ZrHf2CN2(010) (space group Immm), 11.4 Å slab by optB88-vdW -> work function φ 2.89 eV
Sr2MgZn (space group R3m), (11-20) surface, 4.7 Å film by v2-sregTM -> work function φ 2.78 eV
ZnCuSc2(111) (space group Fm-3m) by r²SCAN+rVV10 -> work function φ 3.19 eV
Sn2PdMgSr(001) (space group P4/nmm), terminated by half a layer of Sr, with Sn beneath by r2SCAN -> work function φ 3.17 eV
AlZn2La3(110) (space group P4/mmm), 13.0 Å slab by optB88-vdW -> work function φ 3.22 eV
Cu2Ir(0001) (space group P-3m1), 6.3 Å slab by r2SCAN -> work function φ 5.13 eV
Y2Co17 (space group R-3m), (11-20) surface, ending in half a plane of Co over Co by r2SCAN -> work function φ 4.79 eV
VTbB4(100) (space group Pbam), terminated by B (out of TbVB2), with B, TbVB (out of TbVB2) and B beneath by r2SCAN -> work function φ 4.36 eV
IrFe4(110) (space group I4/m), Fe-terminated, with Fe and Ir beneath by r2SCAN -> work function φ 3.83 eV
Mo15S19(10-10) (space group P6_3/m), terminated by S (out of MoS), with 2 S, 2 Mo (out of 3 Mo), Mo (out of 3 Mo), 2 S, Mo (out of MoS) and 2 S beneath by r2SCAN -> work function φ 5.52 eV
Mo4Ta5Hf(101) (space group P4/mmm), 12.6 Å slab by MS-B86bl -> work function φ 3.58 eV
Ti3Ir2NiInAl2 (space group Amm2), (010) surface, 6.2 Å film by HSE06 -> work function φ 4.41 eV